L12 PdCu3 [Pm-3m] by DFT (PBEsol) => cell volume V (Z = 1) 48.66 Å³, volume per atom 12.16 Å³